Calculated properties

Within HSE06, K₄CdBi₂ (R3̄m) is found to have a volume of the unit cell (hexagonal axes, 21 atoms) of 1005 Å³.
EuH₂B₂O₃ (P31m) was studied in r²SCAN, where its cell volume V equals 71.60 Å³ and its number of atoms in the cell equals 8.
Pd₃Ag (P6₃/mmc) was studied in r²SCAN, where its unit cell volume equals 124.5 Å³ and its number of formula units Z equals 2.
In₃Al₃P₅Sb (P3m1) was studied in GFN1-xTB (tight binding), where its unit cell volume equals 290.9 Å³ and its number of formula units Z equals 1.
Tl₂Cr₃Te₆ (C2/m) was studied in r2SCAN+rVV10, where its volume of the conventional unit cell (22 atoms) equals 649.2 Å³ and its volume per atom equals 29.51 Å³.
Y₂CuAu₃ (Cm) was studied in r²SCAN, where its conventional cell volume equals 246.6 Å³ and its number of atoms in the cell equals 12.
rhombohedral K₂Sn₂O₃ (R3̄m) was studied in PBE+D3(BJ), where its cell volume (hexagonal axes) equals 444.8 Å³ and its number of atoms in the cell equals 21.
Within PET-OMAD-S (machine-learned potential), Rb₂Ge₂Cl₃Br₃ (P4̄m2) is found to have a volume of the unit cell of 300.4 Å³, a number of atoms in the cell of 10 and a volume per atom of 30.04 Å³.
IrNi2Cu2Al5 (Cm) was studied in PET-OMat-S (machine-learned potential), where its cell volume V equals 276.8 Å³ and its number of atoms in the cell equals 20.
Within PBEsol, Tl2CeP2S7 (P21/c) is found to have a unit-cell volume of 1204 Å³ and a number of atoms in the cell of 48.
LuGa3 (Pm-3m) was studied in BLYP, where its volume of the unit cell equals 81.22 Å³ and its number of formula units Z equals 1.
Within MACE-MPA-0 (machine-learned potential), umangite (Cu₃Se₂) is found to have a unit cell volume (10 atoms) of 180.5 Å³ and a volume per atom of 18.05 Å³.
Ga₂SnCl₈ (C2/m) was studied in optB86b-vdW, where its cell volume (Z = 2) equals 626.6 Å³ and its volume per atom equals 28.48 Å³.
CdZn3SO3 (Pm) was studied in PET-OMat-S (machine-learned potential), where its unit cell volume (8 atoms) equals 125.1 Å³ and its volume per atom equals 15.63 Å³.
PrTl₃ (Pm3̄m) was studied in PET-OMat-S (machine-learned potential) (remark: not the ground state), where its unit cell volume (4 atoms) equals 115.5 Å³ and its volume per atom equals 28.87 Å³.
Within HSE06+D3, AuI (Cmcm) is found to have a unit-cell volume of 292.0 Å³ and a number of formula units Z of 4.